- BaNdPt4 (F-43m): DFT-PBEsol net spin moment 0.56 Bohr magnetons per atom
- TmFe8Si4 (I4/mmm): DFT-r2SCAN (remark: 4f moments left out) net spin moment 1.45 Bohr magnetons per atom
- Ta4Nb3V (P4/mmm): DFT-r2SCAN net spin moment 0.00 Bohr magnetons per atom
- Be2SbI (I-42d): HSE06+D3 net spin moment 0.00 Bohr magnetons per atom
- Cr4Zr3NbF24 (Pm): r²SCAN+U net spin moment 0.00 Bohr magnetons per atom
- CuPt-ordered GaAlAs2 (R3m): r²SCAN+rVV10 net spin moment 0.00 Bohr magnetons per atom
- KSrCeCl6 (P-31c): r²SCAN+U net spin moment 0.11 Bohr magnetons per atom
- CsCu3TiSe4 (P2_1/m): DFT-r2SCAN net spin moment 0.00 Bohr magnetons per atom
- Ta4FeCu3 (Pmmm): mBEEF net spin moment 0.17 Bohr magnetons per atom
- Ce7IrBr12 (R-3): r²SCAN+U net spin moment 0.20 Bohr magnetons per atom
- LuCo3B2 (P6/mmm): PBE0 net spin moment 0.01 Bohr magnetons per atom
- ZrVCu2Ge4 (P4mm): DFT-r2SCAN net spin moment 0.01 Bohr magnetons per atom
- Ba3Mn2IrO9 (R-3m): r²SCAN+U net spin moment 0.00 Bohr magnetons per atom
- Eu2SiN2O2 (P-3m1), same cell size and shape as Eu2CN2O2: DFT-HSE06 net spin moment 1.71 Bohr magnetons per atom
- Ba2Ni2CuN2 (Cmce): DFT-r2SCAN net spin moment 0.00 Bohr magnetons per atom
- CsLuCoSe3 (Cmcm): r²SCAN+rVV10 net spin moment 0.00 Bohr magnetons per atom
- AmO2 (americium dioxide) (P4_2/mnm): DFT-r2SCAN net spin moment 1.67 Bohr magnetons per atom
- Rb3La2PuO6 (C2/m): DFT-r2SCAN net spin moment 0.00 Bohr magnetons per atom
- AgCu2PO4 (P-1): r²SCAN+rVV10 net spin moment 0.01 Bohr magnetons per atom
- Cd3PuO6 (P-1): r²SCAN+U net spin moment 0.00 Bohr magnetons per atom
- Ba2VS2Se2 (I4/mmm): DFT-PBEsol net spin moment 0.11 Bohr magnetons per atom
- U2CuAuSn2 (P-6m2), 1 + 1 superlattice: DFT-HSE06 net spin moment 0.98 Bohr magnetons per atom
- Ba2Fe3O7 (R3m): DFT-r2SCAN net spin moment 0.00 Bohr magnetons per atom
- ScHfNiIr (F-43m): DFT-r2SCAN net spin moment 0.00 Bohr magnetons per atom